Calculated properties

Within HSE06 hybrid DFT, CrO4V-III is found to have a HSE06 BTE mean free path Λ_50 at 50% thermal conductivity accumulation at 300 K of 74.4 nm and a fraction of the scattering of heat-carrying phonons arising from four-phonon (4ph) processes in an HSE06 Boltzmann transport calculation at 300 K of 3.2 %.
wolframite-type MoNiO4 (P2/c) was studied in HSE06 hybrid DFT, where its HSE06 BTE mean free path Λ_50 at 50% thermal conductivity accumulation at 300 K equals 16.6 nm and its fraction of the scattering of heat-carrying phonons arising from four-phonon (4ph) processes in an HSE06 Boltzmann transport calculation at 300 K equals 5.0 %.